DFT results

Calculations on RuOF3 (space group Immm) with r2SCAN yield a unit cell volume of 281.8 Å³, a number of atoms in the cell of 20 and a volume per atom of 14.09 Å³.
Calculations on InPdCu2Sn8 (space group I4/mmm) with PBEsol yield a unit cell volume of 572.1 Å³, a number of atoms in the cell of 24 and a volume per atom of 23.84 Å³.
Calculations on AlIn3Ga2Sb6 (space group P1) with r2SCAN yield a unit cell volume of 384.1 Å³ and a number of atoms in the cell of 12.
Calculations on Y6As2Sb3Bi (space group C2/m) with PET-OMAD-S (machine-learned potential) yield a unit cell volume (24 atoms) of 652.4 Å³.
With PBEsol, we obtain for KBO2 (potassium metaborate) (space group C2/m) a unit cell volume (Z = 4) of 204.2 Å³.
With PBEsol, we obtain for D019 MoCo3 (space group P6_3/mmc) a unit cell volume (8 atoms) of 88.63 Å³.
Calculations on Hf4AuGeC2 (space group Amm2) with r2SCAN yield a unit cell volume of 257.8 Å³ and a number of formula units Z of 2.
Calculations on LiYRhSb (space group F-43m) with LDA yield a unit cell volume of 275.7 Å³ and a number of atoms in the cell of 16.